First-principles data

Within AM05, La2FeIn (space group P4/mmm) is found to have a magnetization M of 0.3 μB/atom. Within WC, Fe7Co (space group Im-3m) is found to have a magnetization M of 2.3 μB/atom.